First-principles data

Calculations on Co2Ag in I4/mmm with PBEsol+DMFT yield an electronic specific heat coefficient C_el/T of 96.75 mJ/(mol K²).

With PBEsol+DMFT, we obtain for the (100) surface of CrP2 in C2/m (7.1 Å film) an electronic specific heat coefficient C_el/T of 5.739 mJ/(mol K²).